First-principles data

crystal	symmetry	system	theory	remark	result
amorphous As20Te60S13Se7	-	-	r²SCAN+rVV10	a learned potential made the glass	c$_v$ (harmonic, 500 K) 0.243 J/(g K); c$_v$ (harmonic, 600 K) 0.244 J/(g K)
zinc manganese fluoride ZnMnF$_6$	R$\bar{3}$, rhombohedral	on the lattice of ZnIrF6	DFT-r2SCAN	-	average nearest-neighbour interatomic distance 1.844 Å; average distance from the Mn site to its 6 nearest neighbors 1.817 Å